First-principles data

Calculations on Sc2ZnSnO6 (P-6m2) with rigid-ion Morse (force field) yield a unit cell volume of 123.0 Å³, a number of atoms in the cell of 10 and a volume per atom of 12.30 Å³.
With DFT (PBE), we obtain for RuNiGe2 (P21) a unit cell volume (8 atoms) of 110.6 Å³ and a volume per atom of 13.82 Å³.
Calculations on C₁₃H₂₀O₇ (P2₁, no. 4) with r2SCAN+rVV10 yield a unit cell volume (80 atoms) of 658.4 Å³.
With DFT (r2SCAN), we obtain for MgInAlS4 (I-4) a unit cell volume (Z = 2) of 337.2 Å³.
With DFT (r2SCAN), we obtain for TaNa₃S₄ (I4̄3m, no. 217) a unit cell volume of 366.6 Å³ and a number of atoms in the cell of 16.
Calculations on GaLiSe₂ (P4̄m2, no. 115) with PBEsol+D3(BJ) yield a unit cell volume of 87.39 Å³ and a number of atoms in the cell of 4.
Calculations on TaLa₂LiO₆ (C2/m, no. 12) with DFT (r2SCAN) yield a unit cell volume (Z = 2) of 255.2 Å³ and a volume per atom of 12.76 Å³.
With MACE-MPA-0 (machine-learned potential), we obtain for Cu2SnSSe2 (Cmc21) a unit cell volume of 546.5 Å³ and a number of atoms in the cell of 24.
Calculations on InSbNb₂O₈ (C2, no. 5) with MACE-MPA-0 (machine-learned potential) yield a unit cell volume (24 atoms) of 304.4 Å³.
With DFT (PBEsol), we obtain for Co7Au2 (P-31m) a unit cell volume of 108.3 Å³ and a number of atoms in the cell of 9.
Calculations on Ag₃Pt₂ (R3̄m, no. 166) with DFT (PBEsol) yield a unit cell volume (hexagonal axes, Z = 3) of 236.0 Å³.
Calculations on Ta₂LiAgO₆ (R3, no. 146) with DFT (PBEsol) yield a unit cell volume (hexagonal axes) of 342.7 Å³ and a number of formula units Z of 3.